Computed values

Pd6ZrMg [#123]; r2SCAN meta-GGA; elastic constant C11: 204 GPa; elastic constant C12: 138 GPa; elastic constant C13: 137 GPa; elastic constant C33: 196 GPa; elastic constant C44: 89.8 GPa; elastic constant C66: 87.4 GPa
Ru2LaB2 [#70]; r2SCAN meta-GGA; elastic constant C11: 234 GPa; elastic constant C12: 144 GPa; elastic constant C13: 157 GPa; elastic constant C22: 303 GPa; elastic constant C23: 101 GPa; elastic constant C33: 255 GPa
nickel monosilicide (NiSi) [#59]; r2SCAN meta-GGA; elastic constant C44: 138 GPa; elastic constant C55: 128 GPa; elastic constant C66: 128 GPa
Sn4Au2Y3 [#12]; r2SCAN meta-GGA; elastic constant C11: 93.3 GPa; elastic constant C12: 75.8 GPa; elastic constant C13: 36.4 GPa; elastic constant C22: 136 GPa; elastic constant C23: 48.2 GPa; elastic constant C33: 129 GPa
WTbO4Br [#2]; r2SCAN meta-GGA; elastic constant C44: 12.2 GPa; elastic constant C55: 27.0 GPa; elastic constant C66: 14.4 GPa; elastic constant C14: -6.7 GPa; elastic constant C15: 8.0 GPa; elastic constant C16: 8.6 GPa
Cr5O12 [#60]; r2SCAN+U; elastic constant C11: 160 GPa; elastic constant C12: 36.7 GPa; elastic constant C13: 39.1 GPa; elastic constant C22: 112 GPa; elastic constant C23: 32.2 GPa; elastic constant C33: 134 GPa
Li2CdSb [Fm-3m]; r2SCAN meta-GGA; elastic constant C11: 39.7 GPa; elastic constant C12: 38.4 GPa; elastic constant C44: 29.1 GPa
Ba2HfS4 [P21/m]; r2SCAN+rVV10; elastic constant C46: -6.4 GPa
In2ZnTe3S [#1]; r2SCAN+rVV10; elastic constant C11: 47.9 GPa; elastic constant C12: 28.5 GPa; elastic constant C13: 25.8 GPa; elastic constant C22: 49.3 GPa; elastic constant C23: 25.8 GPa; elastic constant C33: 47.3 GPa
ruthenium dioxide (RuO2) [#14]; r2SCAN meta-GGA; elastic constant C44: 201 GPa; elastic constant C55: 126 GPa; elastic constant C66: 172 GPa; elastic constant C15: -1.1 GPa; elastic constant C25: -23.0 GPa; elastic constant C35: -28.5 GPa
C8H12CdN8O4 [P21/c]; r2SCAN+rVV10; elastic constant C46: -1.4 GPa
C14H28N4O18S2V2 [#2]; r2SCAN+rVV10; elastic constant C24: 0.2 GPa; elastic constant C25: 5.7 GPa; elastic constant C26: 3.3 GPa; elastic constant C34: 0.4 GPa; elastic constant C35: 3.1 GPa; elastic constant C36: 5.8 GPa
Ga2GeV12S24 [Imm2]; r2SCAN meta-GGA; elastic constant C44: 53.6 GPa; elastic constant C55: 54.4 GPa; elastic constant C66: 39.5 GPa
CrMgP2O7 [#5]; r2SCAN+U; elastic constant C11: 184 GPa; elastic constant C12: 55.0 GPa; elastic constant C13: 82.7 GPa; elastic constant C22: 236 GPa; elastic constant C23: 118 GPa; elastic constant C33: 216 GPa
Al3GaPd2Sc2 [#8]; r2SCAN meta-GGA; elastic constant C44: 93.2 GPa; elastic constant C55: 69.4 GPa; elastic constant C66: 44.5 GPa; elastic constant C15: -1.8 GPa; elastic constant C25: 3.1 GPa; elastic constant C35: 0.7 GPa
Ti8RhCu3 [P4/mmm]; r2SCAN meta-GGA; elastic constant C11: 242 GPa; elastic constant C12: 80.5 GPa; elastic constant C13: 116 GPa; elastic constant C33: 176 GPa; elastic constant C44: 90.7 GPa; elastic constant C66: 55.0 GPa